Calculated properties

r²SCAN gives Zr3CuZn3 (space group Imm2) a Zr 4d orbital occupancy per atom of 3.4, a barycentre of the filled part of the Zr 4d band referenced to the Fermi energy of -1.65 eV, a Cu 3d orbital occupancy per atom of 9.7, a barycentre of the filled part of the Cu 3d band referenced to the Fermi energy of -3.31 eV, a Zn 3d orbital occupancy per atom of 9.9 and a barycentre of the filled part of the Zn 3d band referenced to the Fermi energy of -7.22 eV.
HSE06 gives Al₂Ni₂PdCu (space group No. 38) a calculated energy gap of 0.00 eV.
r²SCAN predicts that Fe₀.₇₄B₀.₁₆Mo₀.₁ metallic glass (remark: a learned potential made the glass) has a specific heat capacity in the harmonic approximation at 500 K of 0.450 J/g·K and a specific heat capacity in the harmonic approximation at 600 K of 0.457 J/g·K.
r²SCAN gives Fe₅TaTi₆ (space group No. 71) a shortest Ti–Fe bond length of 2.59 Å and a shortest Ti–Ta bond length of 2.70 Å.
r²SCAN predicts that an A15 BiNb₃(110) slab (top layer a half-occupied layer of Bi, then Nb) has a vertical relaxation of surface bismuth (negative towards the centre of the slab) of 0.07 Å.
r²SCAN gives Cu₂VO₇P (space group No. 8) an elastic constant C44 of 75.5 GPa, an elastic constant C55 of 47.9 GPa, an elastic constant C66 of 17.8 GPa, an elastic constant C15 of 12.2 GPa, an elastic constant C25 of 25.8 GPa and an elastic constant C35 of 46.0 GPa.
r2SCAN+rVV10 gives C₁₇H₁₅ClO₅ (space group No. 2) an electron DOS mass mde of 6.1 m_0, an effective density of states in the conduction band at 300 K of 3.8e+20 cm⁻³, a splitting between the lowest and second-lowest conduction bands of 0.28 eV, a valence-band density-of-states effective mass of 16 m_0, a 300 K effective density of valence-band states NV of 1.6e+21 cm⁻³ and an energy separation between the two highest valence bands of 0.00 eV.
GGA-PBEsol predicts that TaTiN₂ (space group No. 164) has a crystal density of 10.50 g/cm3, an average nearest-neighbor distance of 2.161 Å, a unit cell dimension a of 2.906 Å, a c-axis length of 5.550 Å and a mean distance d_avg of the 6 nearest atoms from the Ti site of 2.145 Å.
r²SCAN gives Ru2Ni3Al3Si2 (space group Amm2) (+1% biaxial strain in the (001) plane) a distance from Al to its farthest first-shell neighbor of 2.952 Å and an εzz (z normal to the (001) plane) of -0.755 %.
r²SCAN gives ordered Cs₀.₇₅Li₀.₂₅Ge (space group No. 62) a crystal density of 4.08 g/cm3, a decomposition energy (negative if stable) of -22 meV atom⁻¹ and a crystal binding energy relative to isolated atoms of 2.73 eV per atom.
r²SCAN predicts that WLa₂C₂ (space group No. 136) has a density of states at the Fermi energy of 0.60 per eV per atom.
r²SCAN predicts that Ni₉ScLa₂ (space group No. 166) has a ħω_p of 2.21 eV, an rms band velocity at the Fermi level of 2.21 ×10⁵ m/s, a resistivity–mean free path product (ρλ) of 24.6 ×10⁻¹⁶ Ω m², an ωp,min of 1.78 eV, a maximum plasma frequency of 2.39 eV and a ρ0λ along the best axis of 21.3 ×10⁻¹⁶ Ω m².
r2SCAN with HSE06 band edges predicts that the point defect Ag(Cd) in AlCd₂AgO₄ (space group No. 121) (in equilibrium with the competing phases the host would decompose into) (remark: further charges may be stable) has an E_form (EF at midgap) of 1.44 eV.
r²SCAN predicts that Lu2GeO5 (space group C2/c) has an αe of 1.99, an e⁻ polaron binding energy of 122 meV, a m*_pol (electron) of 0.61 m_0 and an average LO phonon energy of 60 meV.
r2SCAN+rVV10 predicts that C₅H₄IN₂O₂Rh (space group No. 14) has an average net Bader charge per Rh atom of 0.58 e, an average net Bader charge per C atom of 0.61 e, an average net Bader charge per O atom of -1.20 e, an average net Bader charge per N atom of -0.82 e, an average net Bader charge per H atom of 0.21 e and an average net Bader charge per I atom of -0.45 e.
DD-RSH-CAM gives the point defect F(Se) in WSeS (space group No. 187) (remark: further charges may be stable) a (+/0) CTL above the VBM of 1.02 eV and a (+/0) CTL below the CBM of 0.23 eV.